| formula | space group | functional | result |
|---|---|---|---|
| TiPbO3 | R-3 | r2SCAN+U+rVV10 | exfoliation energy 17.15 meV Å⁻² |
| TaSe2 | Pm | r2SCAN+rVV10 | exfoliation energy 22.4 meV Å⁻²; per-atom exfoliation energy 77 meV atom⁻¹; ionisation energy of the monolayer 5.68 eV |